DFT results

film of α-W(110) on BaB2Se6(001) by r2SCAN+rVV10 -> minimum distance across the interface d_min 2.48 Å, interfacial dipole -0.12 eV